First-principles data

| formula | space group | system | functional | result |
|---|---|---|---|---|
| rhombohedral RhRuF6 | R-3, rhombohedral | - | r²SCAN | maximum phonon wavenumber 607 cm-1; frequency of the uppermost LO branch as q → 0 607 cm-1; average phonon frequency 321 cm-1; Debye temperature from the mean phonon frequency 616 K; widest phononic band gap 10 cm-1; ZPVE 59.8 meV per atom |
| monoclinic Sr9Cu2Zn4O14 | C2/m, monoclinic | O vacancy, site 4i at 0.08 0 0.59, in the growth that favours it most | r²SCAN with HSE06 band edges | formation energy ΔEf with the Fermi level at the center of the bandgap 2.31 eV |
| Ca(OH)2 on ZrSSe | - | - | r²SCAN+rVV10 | interfacial binding energy (Eb) 12.2 meV Å⁻²; interfacial distance 2.37 Å; interface dipole -0.228 eV |
| triclinic triarsenic acid (H5As3O10) | P-1, triclinic | - | r²SCAN+rVV10 | exfoliation energy per unit area 35.0 meV Å⁻²; per-atom exfoliation energy 64 meV per atom; exfoliation energy of the unrelaxed monolayer 56.4 meV Å⁻²; ionisation energy I of the free-standing layer 8.03 eV; electron affinity of an isolated layer 3.52 eV |